Simulation summary

Tersoff (force field) run on low cristobalite (silica) finished: volume of the unit cell = 183.7 Å³, number of atoms in the cell = 12
DFT-r2SCAN run on Tl4CdTe3 [I4/mcm] finished: volume of the unit cell (32 atoms) = 1007 Å³
DFT-r2SCAN run on KLiBaSrH6 [F-43m] finished: volume of the unit cell = 657.2 Å³, number of atoms in the cell = 40, volume per atom = 16.43 Å³
MACE-MPA-0 (machine-learned potential) run on Fe3Co2Pt4Ni [Pmm2] finished: volume of the unit cell (Z = 1) = 134.0 Å³
DFT-r2SCAN run on Pr2ScRhO6 [Pmc21] finished: volume of the unit cell = 510.0 Å³, number of atoms in the cell = 40, volume per atom = 12.75 Å³
r2SCAN+rVV10 run on SrGa2Te2Se2 [Cccm] finished: volume of the unit cell = 838.6 Å³, number of atoms in the cell = 28, volume per atom = 29.95 Å³
MACE-MPA-0 (machine-learned potential) run on CaCO3 (calcium carbonate) [Imm2] finished: volume of the unit cell (10 atoms) = 123.8 Å³
DFT-PBEsol run on BeCN2 [I-4m2] finished: volume of the unit cell = 75.31 Å³, number of atoms in the cell = 8
DFT-PBE run on LuFe4Al8 [I4/mmm] finished: volume of the unit cell = 375.2 Å³, number of formula units Z = 2
PET-OMat-S (machine-learned potential) run on TaNb3B4 [Pm-3m] finished: volume of the unit cell = 98.46 Å³, number of formula units Z = 1, volume per atom = 12.31 Å³
r2SCAN+U run on Ba2PmUO6 [Fm-3m] finished: volume of the unit cell (40 atoms) = 702.8 Å³
DFT-PBEsol run on TiMo2 [I4/mmm] finished: volume of the unit cell (Z = 2) = 91.95 Å³
AM05 run on ordered GaP0.25As0.75 [Pmm2] finished: volume of the unit cell = 176.7 Å³, number of atoms in the cell = 8
DFT-PBE run on Ni3Zn2Al [P4/mmm] finished: volume of the unit cell = 72.45 Å³, number of formula units Z = 1
GFN1-xTB (tight binding) run on Ga6P5Sb [Cm] finished: volume of the unit cell (Z = 2) = 586.3 Å³
PET-OMat-S (machine-learned potential) run on CdS (cadmium sulfide) [R3m] finished: volume of the unit cell (hexagonal axes, Z = 15) = 785.1 Å³, volume per atom = 26.17 Å³
DFT-r2SCAN run on NaFeF4 [Fdd2] finished: volume of the unit cell (48 atoms) = 593.3 Å³
DFT-r2SCAN run on NaIn2 [Imma] finished: volume of the unit cell = 326.8 Å³, number of formula units Z = 4
PET-MAD-S 1.6 (machine-learned potential) run on SnSe (tin selenide) [Pm-3m] finished: volume of the unit cell (2 atoms) = 49.11 Å³
DFT-PBE run on Ni4P [Cmcm] finished: volume of the unit cell (20 atoms) = 222.2 Å³, volume per atom = 11.11 Å³
PET-OMat-S (machine-learned potential) run on VMnFe4 [F-43m] finished: volume of the unit cell (24 atoms) = 283.1 Å³, volume per atom = 11.80 Å³
r2SCAN+rVV10 run on Bi2SiSe5 [P21/c] finished: volume of the unit cell (Z = 4) = 939.2 Å³
PET-OMat-S (machine-learned potential) run on GaB2 [P6/mmm] finished: volume of the unit cell = 29.31 Å³, number of formula units Z = 1
DFT-r2SCAN run on sinhalite (MgAlBO4) finished: volume of the unit cell (Z = 4) = 242.2 Å³, volume per atom = 8.650 Å³
DFT-PBE run on Nd2CuO4 [I4/mmm] finished: volume of the unit cell (Z = 2) = 182.6 Å³
DFT-PBE run on SmLa2Co11 [Immm] finished: volume of the unit cell = 455.0 Å³, number of formula units Z = 2, volume per atom = 16.25 Å³
PBEsol+D3 run on SrZn2As2 [P-3m1] finished: volume of the unit cell (Z = 1) = 106.9 Å³, volume per atom = 21.39 Å³
LAK run on InGaAlSb3 [P3m1] finished: volume of the unit cell (6 atoms) = 197.7 Å³
DFT-PBEsol run on scheelite-type silver pertechnetate finished: volume of the unit cell (Z = 4) = 313.2 Å³, volume per atom = 13.05 Å³
DFT-PBEsol run on wolframite-type scandium tantalate finished: volume of the unit cell = 138.6 Å³, number of atoms in the cell = 12
SevenNet-l3i5+D3(BJ) (machine-learned potential) run on Rb2TlPO4 [I-42m] finished: volume of the unit cell = 313.7 Å³, number of formula units Z = 2, volume per atom = 19.61 Å³
HSEsol run on ordered In1.5Ga0.5O3 [R-3] finished: volume of the unit cell (hexagonal axes) = 711.6 Å³, number of atoms in the cell = 60, volume per atom = 11.86 Å³